{"formula": "Li2BiSe2Br", "sg": "R3m", "xc": "DFT (r2SCAN)", "unit cell volume (hexagonal axes) [Å³]": 918.7, "number of formula units Z": 6, "volume per atom [Å³]": 25.52}
{"formula": "Ag2CdIBr3", "sg": "P1", "xc": "r2SCAN+rVV10", "unit cell volume [Å³]": 221.7, "number of formula units Z": 1}
{"formula": "Tm3B5O12", "sg": "Pmna", "xc": "DFT (r2SCAN)", "unit cell volume [Å³]": 723.2, "number of atoms in the cell": 80}
{"formula": "LiCrGeO4", "sg": "P4122", "xc": "r2SCAN+U", "unit cell volume [Å³]": 276.6, "number of formula units Z": 4, "volume per atom [Å³]": 9.880}
{"formula": "LiAl(CN2)2", "sg": "C222", "xc": "rev-vdW-DF2", "unit cell volume [Å³]": 201.6, "number of formula units Z": 2, "volume per atom [Å³]": 12.60}
{"formula": "CsLiIrF6", "sg": "P312", "xc": "DFT (r2SCAN)", "unit cell volume (Z = 1) [Å³]": 160.5}
{"formula": "Y10CoAl3", "sg": "P63/mmc", "xc": "r2SCAN+rVV10", "unit cell volume (28 atoms) [Å³]": 755.4, "volume per atom [Å³]": 26.98}
{"formula": "AuPF6", "sg": "Fm-3m", "xc": "DFT (r2SCAN)", "remark": "doubtful", "unit cell volume [Å³]": 558.5, "number of formula units Z": 4, "volume per atom [Å³]": 17.45}
{"formula": "zinc blende Si0.5Ge0.5", "xc": "DFT (LDA)", "unit cell volume (8 atoms) [Å³]": 164.7, "volume per atom [Å³]": 20.59}
{"formula": "PtTiN2", "sg": "R-3m", "xc": "DFT-PBEsol", "unit cell volume (hexagonal axes) [Å³]": 123.3, "number of formula units Z": 3}
{"formula": "HgAl2Se2", "sg": "C2/m", "xc": "SevenNet-0 (machine-learned potential)", "remark": "doubtful: it relaxed to a cell whose proportions differ from the given one's by over 8%", "unit cell volume (10 atoms) [Å³]": 310.2}
{"formula": "KNaSe6At2", "sg": "R3", "xc": "PET-MAD-S 1.6 (machine-learned potential)", "unit cell volume (hexagonal axes) [Å³]": 1199, "number of formula units Z": 3}